DFT results

Formula  Symmetry  System  Functional  Remark  Result
CuMg2AlSe4  I-42m  Mg on Cu's site, in the growth that favours it most  r2SCAN with HSE06 band edges  -  formation energy E$_f$ of the defect with charge +1 for a Fermi level at the top of the valence band -1.05 eV; formation energy E$_f$ of the defect with charge 0 for a Fermi level at the top of the valence band 1.62 eV; formation energy E$_f$ of the defect with charge -1 for a Fermi level at the top of the valence band 4.79 eV
B2 AlRu  -  -  r²SCAN  -  volume-specific absorption cross-section σ$_{abs}$/V of a small sphere in H₂O (400–700 nm) 28 μm²/μm³; volume-specific absorption cross-section σ$_{abs}$/V of a small sphere in H₂O (700–1350 nm) 1.9 μm²/μm³
SnInF$_3$  Cm, no. 8  hole transport  HSE06+SOC  -  S at carrier concentration 1e+18 cm⁻³ and T = 300 K 474 μV/K; S at carrier concentration 1e+19 cm⁻³ and T = 300 K 279 μV/K; S at carrier concentration 1e+20 cm⁻³ and T = 300 K 109 μV/K; S at carrier concentration 1e+21 cm⁻³ and T = 300 K 28 μV/K
PbHfS3  R3c  -  GLLB-SC  -  calculated band gap 2.26 eV
Cu$_2$SiTe$_2$Se  Cmc2$_1$, no. 36  point defect Ni$_{Cu}$  the study of a defect (r2SCAN, along one configuration coordinate)  -  RT width of the acceptor PL band 0.16 eV
(001) NbSiSb surface  P4/nmm, no. 129  -  r²SCAN  -  E$_{vac}$ − E$_F$ 4.89 eV
AlGaSr$_4$  P4/mmm, no. 123  -  r²SCAN  -  slope of ln(magnetic moment) vs. ln(volume) 0.18
Fm-3m Pt(110) on R-3m TlErS2(0001)  -  -  r2SCAN+rVV10  -  closest atomic contact across the interface 2.73 angstrom; interface dipole potential 1.44 eV
Y$_6$Ge$_2$AsTe$_3$  C2/m, no. 12  -  r2SCAN+rVV10  -  unscreened Drude ħω_p 3.05 eV; minimum unscreened ħω_p over polarizations 2.76 eV; lowest plasmon energy 0.81 eV; interband transition threshold 0.85 eV; width of the transparency window above the plasmon 0.03 eV; α$_s$ (opaque sample) 63 %
GaAuCu  I4mm, no. 107  -  r²SCAN  -  average Bader volume per Cu atom 12.1 Å³; average Bader volume per Au atom 19.8 Å³; average Bader volume per Ga atom 13.0 Å³
MoAgO$_3$F  P2$_1$/m, no. 11  -  r²SCAN  -  elastic modulus c$_{44}$ 5.3 GPa; elastic modulus c$_{55}$ 2.7 GPa; elastic modulus c$_{66}$ 31.8 GPa; elastic modulus c$_{15}$ -1.3 GPa; elastic modulus c$_{25}$ -0.1 GPa; elastic modulus c$_{35}$ 2.9 GPa
β-NaFeO2-type SnMgN$_2$  -  point defect Al$_{Mg}$, Δμ from equilibrium with the host's decomposition products  r2SCAN with HSE06 band edges  -  formation energy E$_f$ of the defect with charge +1 for a Fermi level at the top of the valence band -1.24 eV; formation energy E$_f$ of the defect with charge 0 for a Fermi level at the top of the valence band 1.01 eV
Cu$_{10}$Te$_4$S$_{13}$  Cm, no. 8  point defect P$_{S}$, 2a site (0.74, 0, 0.77), most favorable growth conditions for the defect  r2SCAN with HSE06 band edges  further charges may be stable  energy of defect formation with the Fermi level at the gap centre 2.30 eV
CeCmBr6  Amm2  -  HSE  -  calculated minimum direct band gap 4.03 eV
VUSr$_2$S$_6$  P$\bar{1}$, no. 2  -  r²SCAN  -  electron effective mass m$_e$* at 10° from c 1.1 m_e; electron mass 22° off the [110] direction 2.1 m_e; electron mass 15° off the [1$\bar{1}$0] direction 8.4 m_e
ZnCa$_2$AsP  Cmc2$_1$, no. 36  -  r²SCAN  -  E above hull 5 meV atom⁻¹; energy of cohesion 3.53 eV per atom; mass density 3.67 g/cm^3
Hf$_3$Sc$_3$MnN$_8$  R$\bar{3}$m, no. 166  -  r²SCAN  -  mean atoms-in-molecules (AIM) charge on Mn 1.59 e; mean atoms-in-molecules (AIM) charge on Sc 1.87 e; mean atoms-in-molecules (AIM) charge on Hf 2.31 e; mean atoms-in-molecules (AIM) charge on N -1.76 e
Bi$_2$CdMgLi$_2$  P$\bar{4}$m2, no. 115  neutral point defect v$_{Bi}$, 24-atom host supercell, chemical potentials taken from the elemental phases  r2SCAN+D4  -  E$_f$ 2.61 eV
ZnPb$_3$Te$_4$  P$\bar{4}$3m, no. 215  -  GFN1-xTB (tight binding)  -  elastic constant C$_{11}$ 54.14 GPa; elastic constant C$_{12}$ 42.50 GPa; elastic constant C$_{44}$ -12.52 GPa
CaMg3  Cmcm  -  r²SCAN  -  volume-specific absorption cross-section σ$_{abs}$/V of a small sphere in H₂O (400–700 nm) 23 μm²/μm³; volume-specific absorption cross-section σ$_{abs}$/V of a small sphere in H₂O (700–1350 nm) 2.3 μm²/μm³
ScMgAgF$_6$  P$\bar{3}$1c, no. 163  -  r²SCAN  -  strongest IR peak position 414 cm-1; band strength A of the most intense IR absorption 1471 km/mol; sum of infrared (IR) band intensities 2691 km/mol; largest ω$_{LO}$ among the polar modes 582 cm-1
CuIrC$_4$  Cmmm, no. 65  -  SevenNet-l3i5 (machine-learned potential)  -  minimum optical phonon frequency ω$_{min}$ at the Γ point (imaginary modes negative) -306.8 cm-1
Sc$_2$Ca$_3$O$_6$  I4/mmm, no. 139  -  r²SCAN  -  minimum optical phonon frequency ω$_{min}$ at the Γ point (imaginary modes negative) -103.5 cm-1; average electronic part of the relative permittivity 3.784; long-wavelength index of refraction (isotropic average) 1.945; optical anisotropy Δn (n$_e$ − n$_o$) -0.005
AuPt$_5$  P4/mmm, no. 123  pressurized to 15 GPa  EAM (force field)  -  minimum optical phonon frequency ω$_{min}$ at the Γ point (imaginary modes negative) 55.83 cm-1
tetragonal SiS$_2$  -  point defect v$_{Si}$  HSE  further charges may be stable  (0/2+) CTL above the VBM 1.01 eV; (0/2+) CTL below the CBM 3.19 eV; (2-/0) CTL above the VBM 2.75 eV; (2-/0) CTL below the CBM 1.45 eV; (4-/2-) CTL above the VBM 3.88 eV; (4-/2-) CTL below the CBM 0.32 eV
Ba$_3$TeO$_6$  P2$_1$/c, no. 14  -  HSE  -  high-frequency relative permittivity 3.54; refractive index n 1.88; linear birefringence 0.016; sub-gap reflectivity R 0.094; electronic part of the polarisability (α$_{el}$) 18.7 Å³ per formula unit
GeAsSe  C2/m, no. 12  two-dimensional (2D) nanosheet, 5 monolayers  r2SCAN+D3(BJ)  -  cleaving energy 0.39 J m⁻²
Al$_3$W$_4$Y$_2$C$_3$  C2/c, no. 15  -  r²SCAN  -  DOS at the Fermi level (SOC included) 0.49 per eV per atom; cohesive energy with SOC 6.36 eV per atom
Sr2Ta2O7  Cmc21  +1.5% uniaxial strain along [010]  DFT-LDA  doubtful  hole eff. mass (directional harmonic avg.) 2.721 m_e
SrMn3HfN5  C2/c  -  r²SCAN  -  maximum local magnetic moment 2.99 μ_B; net magnetization 0.00 T; magnetic energy difference ΔE = E$_{other}$ − E$_{FM}$ (lowest-energy other order) -230 meV per magnetic atom
TiPt4In  Cmcm  -  r²SCAN  -  optical dielectric constant (real part, 633 nm) 9.1; imaginary part of the dielectric constant at a wavelength of 633 nm 33
Sc$_2$K$_2$As$_2$O  I4/mmm, no. 139  -  r²SCAN  -  E above hull 3 meV atom⁻¹; energy of cohesion 4.34 eV per atom; mass density 3.44 g/cm^3